Simulation summary

Mn$_{4}$CoAl$_{5}$ (No. 123) by DFT (PBEsol) → unit-cell volume (10 atoms) 124.3 Å³
La3Mg7In4 (C2/m) by r2SCAN+rVV10 → unit cell volume (Z = 2) 730.8 Å³, volume per atom 26.10 Å³
trivanadium silicide (No. 123) by AM05 → volume of the conventional unit cell 51.02 Å³, number of formula units Z 1, volume per atom 12.76 Å³
C17H11IN6 (Cc) by r2SCAN+rVV10 → unit cell volume 1702 Å³, number of formula units Z 4